learned potential, on a structure that it relaxed and DFT didn't run on RhIr2S4 (100) (space group C2/m), slab: large finished: MLIP adsorption energy of OH at the MLIP-relaxed geometry, without DFT relaxation = 0.39 eV, MLIP adsorption energy of OOH at the MLIP-relaxed geometry, without DFT relaxation = 3.96 eV, E_ads(OH) − E_ads(OOH) (MLIP energies, MLIP-relaxed geometry, no DFT relaxation) = -3.57 eV